{"compound": "ZnIn₃AsSe₄", "space_group": "P1", "system": "Ge_In defect (site 2 of 3), 1 in 12", "method": "HSE06", "remark": "doubtful: it includes the strain energy of another functional's geometry", "substitution energy [eV]": 1.8}
{"compound": "ZrIr₅P", "space_group": "P4/mmm", "system": "Na_Zr defect, 1 in 4", "method": "PBEsol+SOC", "substitution energy [eV]": 5.8}
{"compound": "MnP-type PdSi", "space_group": "Pnma", "system": "Ga substituting for Pd, 1 in 16", "method": "r²SCAN", "substitution energy [eV]": 2.5}
{"compound": "In₃Al₃NP₅", "space_group": "P3m1", "system": "Si_Al defect (site 1 of 3), 1 in 9", "method": "HSE06", "remark": "doubtful: it includes the strain energy of another functional's geometry", "substitution energy [eV]": 1.6}
{"compound": "CdZn₃S₂Se₂", "space_group": "P4̄m2", "system": "P_S defect, 1 in 8", "method": "r²SCAN+D3(BJ)", "substitution energy [eV]": 2.5}
{"compound": "HfZrGe₂As₂", "space_group": "P4mm", "system": "P_As defect (5-fold site), 1 in 8", "method": "HSE06", "substitution energy [eV]": 0.0}
{"compound": "Mn₂Ni₅Si", "space_group": "Pbam", "system": "Mo_Mn defect, 1 in 8", "method": "r²SCAN", "substitution energy [eV]": 1.5}
{"compound": "graphite (C)", "space_group": "P6₃/mmc", "system": "Zn_C defect (site 1 of 2), 1 in 48", "method": "MS0", "remark": "doubtful: it includes the strain energy of another functional's geometry", "substitution energy [eV]": 10.1}